Ni5CoO6 (space group P-3m1, trigonal) by PET-OMat-S (machine-learned potential) => elastic stiffness c44 93.79 GPa
BiHf5 (space group P-62m, hexagonal) by r²SCAN => magnetic moment 0.00 Bohr magnetons per atom
TmNaRb2Cl6 (space group Fm-3m, cubic) by HSE (remark: 4f levels left out) => computed Eg 6.57 eV
w-BN by GGA-PBEsol => harmonic average of the effective mass of holes over crystal directions 0.692 m_0, G_Hill 388.9 GPa, polycrystalline Young's modulus (Hill) 873.0 GPa, elastic stiffness c11 948.8 GPa, elastic stiffness c12 139.3 GPa [observed: BN (cubic, F-43m): shear modulus 409 GPa (isotropic average); BN (hexagonal, P63/mmc): Young's modulus 35 GPa (ceramic, hot-pressed, perpendicular direction)]
rock salt SrTe (space group Fm-3m, cubic) by GGA-PBE => G_Hill 20.31 GPa, polycrystalline Young's modulus (Hill) 50.40 GPa, elastic stiffness c11 75.15 GPa, elastic stiffness c12 10.98 GPa, elastic stiffness c44 14.83 GPa, highest Γ-point phonon frequency of the simulation cell 118.4 1/cm
Sr2MgWO6 (space group I4/m) by GGA-PBE => calculated density 6.26 g/cm³, energy relative to competing phases -38 meV atom⁻¹, cohesive energy Ec 5.94 eV/atom
Cr3TiTe6 (space group P-31c) by r²SCAN => formation enthalpy -0.57 eV/atom
NbMnBa2O6 (space group I4/mmm, tetragonal) by r²SCAN => first-step CO2 uptake by mass 4.2 %
ZrB2 (space group P6/mmm), on the lattice of TaB2 by RPBE => average DOS within approximately ±0.2 eV of the Fermi level 0.099 states/eV per atom
Ru2Ti3 (space group I4/mmm) by MACE-MPA-0 (machine-learned potential) (remark: without LO-TO splitting) => maximum zone-center phonon frequency (no LO-TO splitting) 306 1/cm
Zr2MoTc3 (space group P63/mmc) by r²SCAN => volume 17.3 A^3/atom
VSbO4 (space group P21/m, monoclinic) by r²SCAN => high-frequency relative permittivity 4.59
GaAs, +1.2% [110] uniaxial strain by GGA-PBEsol => computed Eg 0.29 eV [observed: unstrained GaAs (zincblende, F-43m): band gap 1.42 eV (298 K)]
KNaCa2C2O6F2 (space group P-3m1, trigonal) by HSE => magnetic moment 0.00 Bohr magnetons per atom
WC-type MoC by r2SCANh => formation enthalpy -0.16 eV/atom [observed: formation enthalpy -8.4 kJ/mol (simple hexagonal, 298 K)]
3C-SiC (space group F-43m) by WC => harmonic average of the effective mass of holes over crystal directions 0.495 m_0 [observed: hole mass 0.45 m_e (3C)]
Sr2SnB6S12 (space group Cc) by DFT-LDA => volume 19.9 A^3/atom
rock-salt NaCl (space group Fm-3m), at 4 GPa by GW (G0W0@PBE) => computed lowest direct band-gap energy E_dir 8.580 eV [observed: NaCl (Fm-3m) at ambient pressure: band gap 8.8 eV (single crystal, approximate, from Wannier-Mott exciton series limit)]
CsPbIF2 (space group P4/mmm) by r²SCAN => volume 32.6 A^3/atom
hexagonal CdS by GGA-PBEsol (remark: doubtful) => ε∞ (isotropic average) 6.294, n∞ (orientational average) 2.509 [observed: electronic permittivity 5.32 (wurtzite, 298 K), refractive index 2.5 (visible spectrum)]
AgMnP (space group P-62m, hexagonal) by GGA-PBE (remark: not the ground state) => calculated density 6.538 g/cm³, mean nearest-neighbour (NN) spacing 2.548 angstrom, a 6.707 angstrom, c 3.790 angstrom, mean Ag-site bond distance (CN = 4) 2.548 angstrom
SnZnPt (space group Pnma, orthorhombic) by r2SCAN+rVV10 => bandwidth of hyperbolic dispersion 0.00 eV, C*ab 4, L* 83, a* (redness/greenness) 0.00, b* 4, lowest plasma energy Ep over electric-field directions 5.13 eV
AuCu3-type Pd3La, (001) biaxial strain, ε = -3.6% by AM05 (remark: without LO-TO splitting) => maximum zone-center phonon frequency (no LO-TO splitting) 181 1/cm
TaTe4 (space group P4/mcc, tetragonal) by r²SCAN => charge-current spin polarization Pj (majority spin positive) 0.0 %, ħω_p (minimum over directions) 1.98 eV, highest Drude plasma frequency along any direction 2.99 eV, resistivity scaling figure of merit ρ0 × λ 42.0 10⁻¹⁶ Ω m², resistivity times electron mean free path along the axis where the product is smallest 23.1 10⁻¹⁶ Ω m², (ρλ)_max (worst axis) 71.0 10⁻¹⁶ Ω m²